Simulation summary

| Formula | Symmetry | Theory | on-site magnetic moment m_Mn [Bohr magnetons] | on-site magnetic moment m_Np [Bohr magnetons] |
|---|---|---|---|---|
| monoclinic Sr2MnNpS6 | P21/c | r²SCAN | 3.89 | 2.27 |